{"compound": "sodium tin arsenide NaSnAs", "space_group": "P63mc", "method": "DFT (LDA)", "remark": "without LO-TO splitting", "highest Γ-point phonon frequency [cm⁻¹]": 225}